PET-OMat-S (machine-learned potential) predicts that Sn₂GeSi (P3m1) has a conventional cell volume of 231.6 Å³ and a number of formula units Z of 2.
r2SCAN gives AgAlSiTe4 (I-4) a conventional cell volume of 436.0 Å³ and a number of formula units Z of 2.
PBE gives InCu₂Ce (Fm-3m) a unit cell volume of 308.8 Å³, a number of atoms in the cell of 16 and a volume per atom of 19.30 Å³.
r2SCAN predicts that Fe₄TaZr₅ (P4/mmm) has a conventional cell volume (10 atoms) of 170.8 Å³ and a volume per atom of 17.08 Å³.
PET-OMat-S (machine-learned potential) predicts that Al₂Au₂ScK (Cm) has a volume of the conventional unit cell (Z = 2) of 267.2 Å³.
r2SCAN gives Al₃RuY₂ (R-3m) a volume of the unit cell (hexagonal axes, 18 atoms) of 344.0 Å³.
PBE predicts that 3R-silver nickelate (R-3m) has a unit cell volume (hexagonal axes) of 140.2 Å³ and a number of formula units Z of 3.
OFR2 gives AuBaAs (P-6m2) a volume of the conventional unit cell of 80.12 Å³ and a number of atoms in the cell of 3.
r2SCAN gives ZnRh₅Ti₆ (C2/m) a conventional cell volume of 356.9 Å³, a number of atoms in the cell of 24 and a volume per atom of 14.87 Å³.
r2SCAN gives Li₇PH₄ (I4/mmm) a volume of the unit cell of 244.6 Å³ and a number of formula units Z of 2.
r2SCAN predicts that ZrHf₂N (C2/c) has a volume of the conventional unit cell of 282.1 Å³ and a number of formula units Z of 4.
MS-PBEl gives lutetium monogermanide (Cmcm) a volume of the unit cell of 166.8 Å³ and a number of atoms in the cell of 8.